DFT results

compound  space group  theory  unit cell volume [Å³]  number of atoms in the cell
NbRu  P4/mmm  PET-OMat-S (machine-learned potential)  32.20  2